Computed values

Ag2Pd4Al [P1, No. 1]
functional: HSE06
remark: doubtful: it includes the strain energy of another functional's geometry
energy relative to the composition-weighted average of Ag6Al and Pd6Al in their R-3 forms: -71.44 meV atom⁻¹